Crystal; Symmetry; Method; Mean energy of the longitudinal polar phonons [meV]
MgAl₂TeSe₃; P1; r2SCAN+rVV10 and r2SCAN; 40
SrAl4Sb2O12; I4/m; r²SCAN; 60